When NiRhSi [P4/nmm] is calculated with r²SCAN, the worst-axis resistivity scaling figure of merit ρ0 × λ is 11.5 ×10⁻¹⁶ Ω m².